Calculated properties

With HSE06 + SOC, we obtain for electron carriers in YTa₃O₉ in P2₁/m a 300 K Seebeck coefficient when doped to 1e+18 carriers per cubic centimeter of -554 μV K⁻¹, a 300 K Seebeck coefficient when doped to 1e+19 carriers per cubic centimeter of -360 μV K⁻¹, a 300 K Seebeck coefficient when doped to 1e+20 carriers per cubic centimeter of -189 μV K⁻¹ and a 300 K Seebeck coefficient when doped to 1e+21 carriers per cubic centimeter of -64 μV K⁻¹.
With r²SCAN + SOC, we obtain for hole-type charge carriers in tetragonal potassium antimony hexafluoride in P4₂/mcm (remark: The holes are so heavy that they may hop rather than move in bands, which the calculation assumes) a 300 K Seebeck coefficient when doped to 1e+18 carriers per cubic centimeter of 806 μV K⁻¹, a 300 K Seebeck coefficient when doped to 1e+19 carriers per cubic centimeter of 608 μV K⁻¹, a 300 K Seebeck coefficient when doped to 1e+20 carriers per cubic centimeter of 410 μV K⁻¹ and a 300 K Seebeck coefficient when doped to 1e+21 carriers per cubic centimeter of 219 μV K⁻¹.
Calculations on hole-type charge carriers in Y₂AgAuO₄ in P6̄m2 with HSE06 + SOC yield a 300 K Seebeck coefficient when doped to 1e+18 carriers per cubic centimeter of 754 μV K⁻¹, a 300 K Seebeck coefficient when doped to 1e+19 carriers per cubic centimeter of 555 μV K⁻¹, a 300 K Seebeck coefficient when doped to 1e+20 carriers per cubic centimeter of 355 μV K⁻¹ and a 300 K Seebeck coefficient when doped to 1e+21 carriers per cubic centimeter of 144 μV K⁻¹.
Calculations on electron carriers in potassium metaarsenite in Pbcm with r²SCAN + SOC yield a 300 K Seebeck coefficient when doped to 1e+18 carriers per cubic centimeter of -699 μV K⁻¹, a 300 K Seebeck coefficient when doped to 1e+19 carriers per cubic centimeter of -502 μV K⁻¹, a 300 K Seebeck coefficient when doped to 1e+20 carriers per cubic centimeter of -308 μV K⁻¹ and a 300 K Seebeck coefficient when doped to 1e+21 carriers per cubic centimeter of -137 μV K⁻¹.